First-principles data

GGA-PBEsol predicts that Pd2Pt6In in Imm2 (+0.75% biaxial strain in the (100) plane) has a theoretical band gap of 0.00 eV.

HSE gives Br6 Ho1 Mg1 Rb1 in P3̄1c (remark: 4f levels left out) a theoretical band gap of 5.69 eV.

HSE gives Cu2 Pt3 Ti1 in Cmmm a theoretical band gap of 0.00 eV.

HSE predicts that PbC10N2H8Br2 in C2/m has a theoretical band gap of 3.02 eV.

HSE predicts that Li3 S4 Ti1 Tl1 in P4̄3m has a theoretical band gap of 3.60 eV.

r²SCAN predicts that anti-CdI2-type Ti₂O (uniaxial [11̄00] strain of -2%) has a theoretical band gap of 0.00 eV.

SOGGA predicts that C3 P2 V5 in R3̄m (in the unit cell of Ti₅C₃P₂) has a theoretical band gap of 0.00 eV.

WC gives ordered Mg₀.₂Zn₀.₈S₀.₆Se₀.₄ in R3m (in the unit cell of CdZn₄S₃Se₂) a theoretical band gap of 1.61 eV.

r²SCAN predicts that alpha-Cr₅Al₈ has a theoretical band gap of 0.00 eV.

HSE gives monoclinic W₁₈O₄₉ ((001) in-plane biaxial strain of +1.5%, no out-of-plane cell relaxation) (remark: doubtful: the cell isn't fully relaxed) a theoretical band gap of 0.00 eV.

r2SCAN+rVV10 predicts that Ta4SiTe4 in P4/m (no spin) has a theoretical band gap of 0.00 eV.

HSE predicts that Mo1 Nb3 S6 in P6₃22 has a theoretical band gap of 0.10 eV.

HSE predicts that Na3CeNp2Se6 in C2/m has a theoretical band gap of 1.54 eV.

DD-r2SCANH gives Br1 Fe1 N3 O3 in P6₃mc a theoretical band gap of 4.08 eV.

PBEsol+DMFT predicts that C4 Fe2 La1 Y1 in P1 ((2+2) SL) has a theoretical band gap of 0.00 eV.

r²SCAN predicts that Ge1 Sc5 Te4 in I4/m ([100], [001] shear strain component = +4.5%) has a theoretical band gap of 0.00 eV.

HSE predicts that La1 Mn1 O6 Sb1 Sr1 in Pc has a theoretical band gap of 3.37 eV.

HSEsol predicts that As2 Ni2 Yb1 in I4/mmm has a theoretical band gap of 0.00 eV.

GW (G0W0 from r2SCAN) predicts that calcium ferrite-type SrSc₂O₄ has a theoretical band gap of 5.93 eV.

TASK gives O8 Ru2 Ta1 V1 in Imm2 a theoretical band gap of 0.00 eV.

LAK gives TaNb3AsN3 in Pmm2 a theoretical band gap of 0.00 eV.

HSE predicts that TaVMo2 in C2/m has a theoretical band gap of 0.00 eV.

HSE predicts that Bi6 O16 P2 V1 in C2 has a theoretical band gap of 3.58 eV.

HSE predicts that Ga1 Ni5 P1 in P4/mmm has a theoretical band gap of 0.00 eV.

HSE gives Zn2OSe in I-42d a theoretical band gap of 1.83 eV.

HSE predicts that Ag2 As2 Hf1 O6 in C2/m has a theoretical band gap of 3.04 eV.

vdW-DF-cx gives Sc2O2S in P-3m1 a theoretical band gap of 1.99 eV.

HSE12 predicts that Ga2 Ta1 Zr3 in Fmm2 has a theoretical band gap of 0.00 eV.

HSE gives In2 Te6 Zn3 in C2 a theoretical band gap of 1.61 eV.

HSE gives Al4 Ba6 Ir1 O15 Sc1 in Pc a theoretical band gap of 2.96 eV.

rev-vdW-DF2 gives Ca1 Ir2 Sn7 in I4/mmm a theoretical band gap of 0.00 eV.

HSEsol gives a (010) film of ordered InP₀.₈Sb₀.₂ (slab thickness ca. 11 Å, Miller indices {110} referred to the underlying cubic lattice) a theoretical band gap of 0.93 eV.